Simulation summary

r2SCAN+rVV10 predicts that inverse perovskite PbBa3O has an absorption cross section per particle volume (C_abs/V) for a small sphere immersed in water, 400 to 700 nm of 17 μm²/μm³ and an absorption cross section per particle volume (C_abs/V) for a small sphere immersed in water, 700 to 1350 nm of 5.4 μm²/μm³.

r2SCAN meta-GGA predicts that the Ca-Ag-Ga compound CaAg2Ga2 [P4/nmm] has an absorption cross section per particle volume (C_abs/V) for a small sphere immersed in water, 400 to 700 nm of 32 μm²/μm³ and an absorption cross section per particle volume (C_abs/V) for a small sphere immersed in water, 700 to 1350 nm of 3.2 μm²/μm³.

r2SCAN meta-GGA gives the Sr-Pt-Ga-Sn compound Sr2PtGa4Sn2 [I4/mmm] an absorption cross section per particle volume (C_abs/V) for a small sphere immersed in water, 400 to 700 nm of 12 μm²/μm³ and an absorption cross section per particle volume (C_abs/V) for a small sphere immersed in water, 700 to 1350 nm of 4.9 μm²/μm³.

r2SCAN meta-GGA gives cerium actinium vanadium nitride (CeAcVN4) [Cmcm] an absorption cross section per particle volume (C_abs/V) for a small sphere immersed in water, 400 to 700 nm of 12 μm²/μm³ and an absorption cross section per particle volume (C_abs/V) for a small sphere immersed in water, 700 to 1350 nm of 3.4 μm²/μm³.